Computed values

NbSeS in P63mc was studied in r²SCAN+rVV10, where its niobium electric field gradient (V_zz) equals -7.44 ×10²¹ V/m², its EFG asymmetry parameter η at the Nb site equals 0.09, its magnitude of the Nb quadrupole coupling constant equals 57.5 MHz, its position of the highest-frequency peak in the niobium NQR spectrum equals 9.59 MHz, its selenium electric field gradient (V_zz) equals -8.20 ×10²¹ V/m² and its EFG asymmetry parameter η at the Se site equals 0.06. triclinic K2LiV5O14·5H2O in P-1 was studied in r2SCAN, where its lithium electric field gradient (V_zz) equals -0.052 ×10²¹ V/m², its EFG asymmetry parameter η at the Li site equals 0.83, its magnitude of the Li quadrupole coupling constant equals 0.051 MHz and its position of the highest-frequency peak in the lithium NQR spectrum equals 0.028 MHz. Within r2SCAN, Rb3KZn2Sn2 in Pm is found to have a potassium electric field gradient (V_zz) of -0.65 ×10²¹ V/m², an EFG asymmetry parameter η at the K site of 0.83, a magnitude of the K quadrupole coupling constant of 0.947 MHz, a position of the highest-frequency peak in the potassium NQR spectrum of 0.525 MHz, a zinc electric field gradient (V_zz) of -13.0 ×10²¹ V/m² and an EFG asymmetry parameter η at the Zn site of 0.29. Within r2SCAN, monoclinic In3Ti4Zn2 in C2/m is found to have a zinc electric field gradient (V_zz) of -6.33 ×10²¹ V/m², an EFG asymmetry parameter η at the Zn site of 0.60, a magnitude of the Zn quadrupole coupling constant of 18.7 MHz and a position of the highest-frequency peak in the zinc NQR spectrum of 5.28 MHz. trigonal AgCl6NpRb in P-31c was studied in r²SCAN+U, where its rubidium electric field gradient (V_zz) equals -2.25 ×10²¹ V/m², its EFG asymmetry parameter η at the Rb site equals 0.00, its magnitude of the Rb quadrupole coupling constant equals 7.27 MHz, its position of the highest-frequency peak in the rubidium NQR spectrum equals 3.63 MHz, its silver electric field gradient (V_zz) equals 0.89 ×10²¹ V/m² and its EFG asymmetry parameter η at the Ag site equals 0.00. LaCuZnP2 in P3m1 was studied in r2SCAN, where its lanthanum electric field gradient (V_zz) equals -0.32 ×10²¹ V/m², its EFG asymmetry parameter η at the La site equals 0.00, its magnitude of the La quadrupole coupling constant equals 1.60 MHz, its position of the highest-frequency peak in the lanthanum NQR spectrum equals 0.343 MHz, its copper electric field gradient (V_zz) equals 2.38 ×10²¹ V/m² and its EFG asymmetry parameter η at the Cu site equals 0.00. Within r2SCAN, cubic Ag2F7Mg2 in Fd-3m is found to have a silver electric field gradient (V_zz) of 14.3 ×10²¹ V/m², an EFG asymmetry parameter η at the Ag site of 0.00, a magnesium electric field gradient (V_zz) of 0.81 ×10²¹ V/m², an EFG asymmetry parameter η at the Mg site of 0.00, a magnitude of the Mg quadrupole coupling constant of 3.91 MHz and a position of the highest-frequency peak in the magnesium NQR spectrum of 1.17 MHz. triclinic C12H12ClFN2O3 in P-1 was studied in r²SCAN+rVV10, where its chlorine electric field gradient (V_zz) equals 35.4 ×10²¹ V/m², its EFG asymmetry parameter η at the Cl site equals 0.03, its magnitude of the Cl quadrupole coupling constant equals 69.9 MHz, its position of the highest-frequency peak in the chlorine NQR spectrum equals 34.9 MHz, its fluorine electric field gradient (V_zz) equals 27.3 ×10²¹ V/m² and its EFG asymmetry parameter η at the F site equals 0.13. orthorhombic As4Ca3In2 in Pnnm was studied in r²SCAN+rVV10, where its indium electric field gradient (V_zz) equals -2.94 ×10²¹ V/m², its EFG asymmetry parameter η at the In site equals 0.71, its magnitude of the In quadrupole coupling constant equals 54.9 MHz and its position of the highest-frequency peak in the indium NQR spectrum equals 8.76 MHz. Within r2SCAN, rhombohedral KO6PtSr3 in R-3c is found to have a potassium electric field gradient (V_zz) of -6.80 ×10²¹ V/m², an EFG asymmetry parameter η at the K site of 0.00, a magnitude of the K quadrupole coupling constant of 9.91 MHz, a position of the highest-frequency peak in the potassium NQR spectrum of 4.96 MHz, a strontium electric field gradient (V_zz) of -8.89 ×10²¹ V/m² and an EFG asymmetry parameter η at the Sr site of 0.18. Within r2SCAN, tetragonal FLaS in P4/nmm is found to have a lanthanum electric field gradient (V_zz) of 1.42 ×10²¹ V/m², an EFG asymmetry parameter η at the La site of 0.00, a magnitude of the La quadrupole coupling constant of 7.06 MHz, a position of the highest-frequency peak in the lanthanum NQR spectrum of 1.51 MHz, a sulfur electric field gradient (V_zz) of -2.38 ×10²¹ V/m² and an EFG asymmetry parameter η at the S site of 0.00. Within r2SCAN, orthorhombic Al2Zn in Pnma is found to have a zinc electric field gradient (V_zz) of -0.66 ×10²¹ V/m², an EFG asymmetry parameter η at the Zn site of 0.24, a magnitude of the Zn quadrupole coupling constant of 1.93 MHz and a position of the highest-frequency peak in the zinc NQR spectrum of 0.574 MHz. tetragonal BiIn7 in I4/mmm was studied in r2SCAN, where its bismuth electric field gradient (V_zz) equals 9.62 ×10²¹ V/m², its EFG asymmetry parameter η at the Bi site equals 0.00, its magnitude of the Bi quadrupole coupling constant equals 98.1 MHz and its position of the highest-frequency peak in the bismuth NQR spectrum equals 16.4 MHz. hexagonal Ca2O13Si3Y3 in P63/m was studied in r2SCAN, where its calcium electric field gradient (V_zz) equals -2.93 ×10²¹ V/m², its EFG asymmetry parameter η at the Ca site equals 0.00, its magnitude of the Ca quadrupole coupling constant equals 2.89 MHz, its position of the highest-frequency peak in the calcium NQR spectrum equals 0.619 MHz, its yttrium electric field gradient (V_zz) equals -6.74 ×10²¹ V/m² and its EFG asymmetry parameter η at the Y site equals 0.46. rhombohedral P3SSe4Y8 in R-3m was studied in r2SCAN, where its phosphorus electric field gradient (V_zz) equals -0.38 ×10²¹ V/m², its EFG asymmetry parameter η at the P site equals 0.28, its sulfur electric field gradient (V_zz) equals 0.45 ×10²¹ V/m², its EFG asymmetry parameter η at the S site equals 0.00, its magnitude of the S quadrupole coupling constant equals 0.758 MHz and its position of the highest-frequency peak in the sulfur NQR spectrum equals 0.379 MHz. trigonal Ga2O7Sb2Tl2 in P-3m1 was studied in r2SCAN, where its thallium electric field gradient (V_zz) equals 2.10 ×10²¹ V/m², its EFG asymmetry parameter η at the Tl site equals 0.00, its gallium electric field gradient (V_zz) equals -1.40 ×10²¹ V/m², its EFG asymmetry parameter η at the Ga site equals 0.00, its magnitude of the Ga quadrupole coupling constant equals 5.79 MHz and its position of the highest-frequency peak in the gallium NQR spectrum equals 2.90 MHz. defect chalcopyrite HgGa2Se4 in I-4 was studied in r²SCAN+rVV10, where its selenium electric field gradient (V_zz) equals -16.5 ×10²¹ V/m² and its EFG asymmetry parameter η at the Se site equals 0.50. tetragonal AgF4Hg in I4/mcm was studied in r2SCAN, where its silver electric field gradient (V_zz) equals -10.6 ×10²¹ V/m², its fluorine electric field gradient (V_zz) equals 8.13 ×10²¹ V/m² and its EFG asymmetry parameter η at the F site equals 0.95. orthorhombic Au2CuSr6 in Pnnm was studied in r2SCAN, where its copper electric field gradient (V_zz) equals -0.74 ×10²¹ V/m², its EFG asymmetry parameter η at the Cu site equals 0.57, its magnitude of the Cu quadrupole coupling constant equals 3.91 MHz and its position of the highest-frequency peak in the copper NQR spectrum equals 2.06 MHz. Within r²SCAN+U, monoclinic GaMoO3 in C2/c is found to have a gallium electric field gradient (V_zz) of 5.51 ×10²¹ V/m², an EFG asymmetry parameter η at the Ga site of 0.59, a magnitude of the Ga quadrupole coupling constant of 22.8 MHz and a position of the highest-frequency peak in the gallium NQR spectrum of 12.0 MHz. orthorhombic Au2BaGa in Pmmn was studied in r2SCAN, where its barium electric field gradient (V_zz) equals -7.56 ×10²¹ V/m², its EFG asymmetry parameter η at the Ba site equals 0.04, its magnitude of the Ba quadrupole coupling constant equals 43.1 MHz, its position of the highest-frequency peak in the barium NQR spectrum equals 21.6 MHz, its gallium electric field gradient (V_zz) equals -1.76 ×10²¹ V/m² and its EFG asymmetry parameter η at the Ga site equals 0.96. orthorhombic AsNbV in Pnma was studied in r2SCAN, where its niobium electric field gradient (V_zz) equals -2.93 ×10²¹ V/m², its EFG asymmetry parameter η at the Nb site equals 0.66, its magnitude of the Nb quadrupole coupling constant equals 22.7 MHz, its position of the highest-frequency peak in the niobium NQR spectrum equals 3.65 MHz, its vanadium electric field gradient (V_zz) equals -2.50 ×10²¹ V/m² and its EFG asymmetry parameter η at the V site equals 0.67. Within r2SCAN, orthorhombic FeIrRuW in Pmmm is found to have a tungsten electric field gradient (V_zz) of 5.10 ×10²¹ V/m², an iron electric field gradient (V_zz) of 5.40 ×10²¹ V/m², an EFG asymmetry parameter η at the Fe site of 0.40, a ruthenium electric field gradient (V_zz) of 4.83 ×10²¹ V/m² and an EFG asymmetry parameter η at the Ru site of 0.20. hexagonal Al3Ge2PtY3 in P-62m was studied in r2SCAN, where its germanium electric field gradient (V_zz) equals -10.7 ×10²¹ V/m², its EFG asymmetry parameter η at the Ge site equals 0.00, its magnitude of the Ge quadrupole coupling constant equals 50.9 MHz and its position of the highest-frequency peak in the germanium NQR spectrum equals 8.48 MHz.